WRuGe₂ (Fm3̄m) by PBEsol+DMFT → γel 11.584 mJ/(mol K²)
Cu₂Fe₃Al₃ (Immm) by PBEsol+DMFT → γel 37.912 mJ/(mol K²)
LaNi2As2 (P-3m1), on the lattice of SrNi2As2 by PBEsol+DMFT → γel 9.505 mJ/(mol K²)
B19 TiPt (Pmma), +3% uniaxial strain along [001] by PBEsol+DMFT → γel 5.602 mJ/(mol K²)
MoVTe₄ (P3̄m1), (0001)-plane biaxial strain: +2% by PBEsol+DMFT → γel 21.306 mJ/(mol K²)
L10 CoNi (P4/mmm), started as Cmmm by PBEsol+DMFT → γel 39.88 mJ/(mol K²)
WRuAl (P3₁12) by PBEsol+DMFT → γel 4.518 mJ/(mol K²)
CrB-type VB (Cmcm), -2.4% uniaxial strain along [010] by PBEsol+DMFT → γel 1.706 mJ/(mol K²)